At the HSE level, Cd3Zn3Se5Te (Cm, no. 8) shows an average distance between Zn and its 4 nearest neighbours of 2.544 angstrom.